Simulation summary

formula	symmetry	functional	result
Ba4AgInO	Cmcm	r2SCAN meta-GGA	magnetic moment at the Ag site 0.05 Bohr magnetons; magnetic moment at the In site -0.07 Bohr magnetons
Rb2Se2S	Cmc21	r²SCAN+rVV10	Bader partial charge averaged over Rb sites 0.80 e; Bader partial charge averaged over Se sites -0.59 e; Bader partial charge averaged over S sites -0.41 e